First-principles data

Q: What does r2SCAN give for YGaO2Se in P4mm, tetragonal?
A: The unit-cell volume (Z = 1) is 81.75 Å³.

Task: estimate the vdW-DF-cx result for ordered Mg0.5Zn0.5O in R-3m, rhombohedral.
Answer: volume of the unit cell (hexagonal axes) 116.8 Å³, number of atoms in the cell 12 and volume per atom 9.733 Å³